{"formula": "LuNi7O12", "sg": "Im-3", "xc": "PBEsol+DMFT", "largest lasting moment of a d shell in the paramagnet [μB]": 1.120, "largest instantaneous moment of a d shell [μB]": 1.436}
{"formula": "Y2O2(CN2)", "sg": "P63/mmc", "case": "(10-10) surface, ending in half a plane of CN2 over YO", "xc": "r²SCAN", "outer atoms move out from slab middle (C) [Å]": -0.14, "outer atoms move out from slab middle (N) [Å]": -0.17}
{"formula": "strontianite (strontium carbonate)", "sg": "Pnma, orthorhombic", "xc": "phonons at Γ and the response to a field (r2SCAN)", "static permittivity, as AMSET was given it": 7.1, "polar phonon's effective energy [meV]": 42}
{"formula": "monoclinic LaY3Pd4O10", "sg": "Pm, monoclinic", "case": "-2.4% biaxial strain in the (001) plane", "xc": "GGA-PBEsol", "static dielectric constant": 17}
{"formula": "tetragonal Sr2MgRhO6", "sg": "I4/m, tetragonal", "xc": "r²SCAN", "bulk over shear modulus": 2.61, "longitudinal sound speed [km/s]": 6.20, "transverse sound speed [km/s]": 3.12, "mean sound speed [km/s]": 3.50, "Debye temperature [K]": 454, "minimum lattice thermal conductivity [W/(m K)]": 1.3}
{"formula": "orthorhombic Hf2NbIn", "sg": "Cmcm, orthorhombic", "case": "spin-orbit: if heavy", "xc": "the bands' velocities (r2SCAN, with PBEsol's spin-orbit correction)", "plasma energy in r2SCAN, with any correction for spin-orbit coupling [eV]": 2.72}
{"formula": "monoclinic Na2PmSmS4", "sg": "P2/m, monoclinic", "xc": "r2SCAN shifted to the HSE06 gap", "refractive index at 589 nm (perpendicular to the ab plane)": 2.25, "refractive index at 589 nm (along b)": 2.41, "refractive index at 589 nm (along a)": 2.41}
{"formula": "C15b ZrCu5", "xc": "r²SCAN", "states at the Fermi level [per eV per atom]": 0.63}